According to B3PW91, ordered Al₀.₇₅In₀.₂₅O [Amm2] has a unit-cell volume of 224.5 Å³ and a number of atoms in the cell of 16.
At the rVV10 level, InGe₂Te₄ [R3̄m] shows a unit cell volume (hexagonal axes) of 637.8 Å³ and a number of formula units Z of 3.
At the PET-OMat-S (machine-learned potential) level, Fe₄CrV₅ [P4/mmm] shows a conventional cell volume of 119.7 Å³, a number of formula units Z of 1 and a volume per atom of 11.97 Å³.
At the PBEsol level, ZnSnS₂ [P4/mmm] shows a volume of the conventional unit cell of 79.05 Å³, a number of atoms in the cell of 4 and a volume per atom of 19.76 Å³.
At the r2SCAN level, Mn2PdAs [P21/m] shows a cell volume V (8 atoms) of 127.5 Å³.
At the r2SCAN level, Y₂RbH₆ [I4/mmm] shows a volume of the unit cell of 259.6 Å³ and a number of formula units Z of 2.
According to BEEF-vdW, Fe3MnB2 [Fmm2] (remark: doubtful) has a unit cell volume (Z = 4) of 217.5 Å³.
At the r2SCAN+rVV10 level, LaBa₂N₂Cl [Pc] shows a unit cell volume (Z = 2) of 286.4 Å³ and a volume per atom of 23.87 Å³.
At the PET-MAD-S 1.6+D3(BJ) (machine-learned potential) level, In₄Te₂SeS [R3m] shows a cell volume (hexagonal axes) of 751.4 Å³ and a number of formula units Z of 3.
At the r2SCAN level, cadmium orthosilicate [Imma] shows a unit cell volume of 674.2 Å³ and a number of atoms in the cell of 56.
According to PET-OMAD-S (machine-learned potential), CuAu-ordered Ga₀.₅Al₀.₅As has a unit cell volume (4 atoms) of 91.34 Å³.
According to LDA, tetragonal BiOCl [P4/nmm] has a unit-cell volume (Z = 2) of 108.1 Å³.
According to r2SCAN, Co₂ZrLaSi₂ [P3̄m1] has a cell volume V (Z = 1) of 106.1 Å³ and a volume per atom of 17.69 Å³.
According to r2SCAN, MoNbN₂ [Pmm2] has a conventional cell volume (Z = 1) of 41.80 Å³.
According to PET-OMat-S (machine-learned potential), C15 LaRh2 [Fd-3m] has a unit cell volume of 456.2 Å³ and a number of formula units Z of 8.
At the PBEsol level, Al₇Ag [P6̄m2] shows a unit cell volume of 130.6 Å³ and a number of formula units Z of 1.